crystal & space group & theory & result \\
\hline
Sr2AgGe3 & Fmmm & r2SCAN meta-GGA & formation energy -0.60 eV per atom \\
TlIn3S5 & C2/m & r2SCAN meta-GGA & mean phonon frequency (Tl) 35 cm-1; mean phonon frequency (In) 115 cm-1; mean phonon frequency (S) 226 cm-1 \\
Ba3SrCa2S6 & C2/m & r2SCAN+rVV10 and r2SCAN & strongest infrared line 183 cm-1; strongest infrared line's intensity 1214 km/mol; total infrared intensity 4778 km/mol; highest polar longitudinal frequency 299 cm-1 \\
Sc2Mn12GaGe11 & P-6m2 & r2SCAN meta-GGA & magnetisation 0.017 T; spin polarisation at Fermi level -18 % \\